{"formula": "fcc Ag(100)/tetragonal BaSrTi₂O₆(110) [perovskite (100)] interface", "xc": "r2SCAN+rVV10", "remark": "this method failed a lab check: work of separation", "work of separation [J/m²]": 1.10}
{"formula": "Fm-3m CaSe(100) on P63mc BeO(10-10)", "xc": "r2SCAN+rVV10", "work of separation [J/m²]": 1.27, "shortest distance across [Å]": 2.35, "interface dipole [eV]": -0.534}
{"formula": "hexagonal MoS₂(0001)/cubic SnTe(100) interface", "xc": "r2SCAN+rVV10", "work of separation [J/m²]": 0.38, "shortest distance across [Å]": 3.51, "interface dipole [eV]": 0.33}
{"formula": "Fd-3m ScNi2(111) on R-3m B6O(0001)", "xc": "r2SCAN+rVV10", "remark": "this method failed a lab check: work of separation", "work of separation [J/m²]": 3.92}
{"formula": "rhombohedral CaPdF₆(01-12)/cubic SrTiO₃(110) interface", "xc": "r2SCAN+rVV10", "work of separation [J/m²]": 1.03, "shortest distance across [Å]": 2.11, "interface dipole [eV]": 0.444}
{"formula": "fcc Al(110)/α-Ti₂Se(100) interface", "xc": "r2SCAN+rVV10", "work of separation [J/m²]": 2.54, "shortest distance across [Å]": 2.53, "contact potential [eV]": 0.368}
{"formula": "Pnma Pd3B(110) on Ccce AuSn4(010)", "xc": "r2SCAN+rVV10", "work of separation [J/m²]": 2.21, "shortest distance across [Å]": 2.31, "contact potential [eV]": 0.662}
{"formula": "Fddd SrN6(001) on F-43m LiAlSi(100), fit 2", "xc": "r2SCAN+rVV10", "work of separation [J/m²]": 0.952, "shortest distance across [Å]": 1.81, "interface dipole [eV]": 0.169}
{"formula": "tetragonal LaOF(001)/hexagonal MoSe₂(0001) interface", "xc": "r2SCAN+rVV10", "work of separation [J/m²]": 0.374, "shortest distance across [Å]": 2.97, "interface dipole [eV]": -0.0164}
{"formula": "cubic CaSe(100)/4H-CdBr₂(0001) [4H polytype] interface", "xc": "r2SCAN+rVV10", "work of separation [J/m²]": 0.23, "shortest distance across [Å]": 3.45, "interface dipole [eV]": 0.11}
{"formula": "cubic BaSnO₃(110)/pyrochlore Gd₂Ti₂O₇(110) interface", "xc": "r2SCAN+rVV10", "work of separation [J/m²]": 1.45, "shortest distance across [Å]": 1.81, "interface dipole [eV]": 0.45}
{"formula": "Sc(0001) on ThO2(111) (fluorite structure)", "xc": "r2SCAN+rVV10", "remark": "this method failed its lab check", "work of separation [J/m²]": 1.49, "work of adhesion (at most twice the metal's surface energy) [J/m²]": 1.49, "contact angle [degrees]": 90}
{"formula": "P42/n Zr3Si(100) on I4/m Hf5Te4(100)", "xc": "r2SCAN+rVV10", "work of separation [J/m²]": 1.89, "shortest distance across [Å]": 2.63, "contact potential [eV]": 0.248}
{"formula": "Ti(0001)/NaCl(110) stack", "xc": "r2SCAN+rVV10", "remark": "this method failed a lab check: a work of adhesion's change between two substrates", "work of separation [J/m²]": 0.89, "work of adhesion (at most twice the metal's surface energy) [J/m²]": 0.89, "contact angle [degrees]": 129}
{"formula": "Sb(0001)/HfSiO₄(101) stack", "xc": "r2SCAN+rVV10", "remark": "this method failed a lab check: a work of adhesion's change between two substrates", "work of separation [J/m²]": 0.46, "work of adhesion (at most twice the metal's surface energy) [J/m²]": 0.46, "contact angle [degrees]": 57}
{"formula": "rhombohedral NaErS₂(10-14)/tetragonal CuInSe₂(110) interface", "xc": "r2SCAN+rVV10", "work of separation [J/m²]": 0.567, "shortest distance across [Å]": 2.32, "interface dipole [eV]": -1.17}
{"formula": "tetragonal BaTiO₃(210)/hexagonal LiO(10-10) interface", "xc": "r2SCAN+rVV10", "work of separation [J/m²]": 1.12, "shortest distance across [Å]": 1.79}
{"formula": "I-42d CuGaS2(110) on P2/c InNbO4(110)", "xc": "r2SCAN+rVV10", "work of separation [J/m²]": 1.16, "shortest distance across [Å]": 1.90, "interface dipole [eV]": 0.66}
{"formula": "P21/c La2SiO5(100) on P-1 Bi4O7(010)", "xc": "r2SCAN+rVV10", "work of separation [J/m²]": 1.02, "shortest distance across [Å]": 2.08, "interface dipole [eV]": 0.63}
{"formula": "body-centered tetragonal In(101)/rhombohedral GeTe(11-20) interface", "xc": "r2SCAN+rVV10", "remark": "this method failed a lab check: work of separation", "work of separation [J/m²]": 0.666}
{"formula": "Sn(100)/Ca-terminated CaZrO₃(010) stack", "xc": "r2SCAN+rVV10", "remark": "this method failed a lab check: a work of adhesion's change between two substrates", "work of separation [J/m²]": 0.67, "work of adhesion (at most twice the metal's surface energy) [J/m²]": 0.67, "contact angle [degrees]": 83}
{"formula": "Ru(0001)/BaO-terminated BaSnO₃(001) stack", "xc": "r2SCAN+rVV10", "remark": "this method failed a lab check: a work of adhesion's change between two substrates", "work of separation [J/m²]": 0.820, "work of adhesion (at most twice the metal's surface energy) [J/m²]": 0.820, "contact angle [degrees]": 138}
{"formula": "two-layer PbO slab", "xc": "r2SCAN+rVV10", "work of separation [J/m²]": 0.342, "shear stiffness [GPa/nm]": 43.1, "gap between the layers' outermost nuclei [Å]": 2.70}
{"formula": "Fm-3m LaS(100) on P21/c La2SiO5(010)", "xc": "r2SCAN+rVV10", "remark": "this method failed a lab check: work of separation", "work of separation [J/m²]": 0.762}